DFT results

Ti3Ta3C4N2 (P4mm) by PBE -> cell volume V 126.7 Å³, number of atoms in the cell 12
Pb3STe2 (I4/mmm) by PBEsol -> cell volume (12 atoms) 371.7 Å³
La3GdW6O24 (P1) by HSEsol -> volume of the unit cell (Z = 1) 494.0 Å³, volume per atom 14.53 Å³
Hf3ZrS8 (P-42m) by SevenNet-l3i5 (machine-learned potential) -> cell volume V 249.7 Å³, number of atoms in the cell 12
PtTeS (P3m1) by rVV10 -> unit cell volume (Z = 1) 66.44 Å³
orthorhombic antiperovskite Sr3SiO by r2SCAN -> cell volume 515.6 Å³, number of atoms in the cell 20, volume per atom 25.78 Å³
Zr4CuAl (P4/mcc) by r2SCAN -> cell volume (Z = 2) 240.5 Å³, volume per atom 20.04 Å³
VMo3N4 (P63mc) by PBE -> volume of the unit cell (16 atoms) 156.3 Å³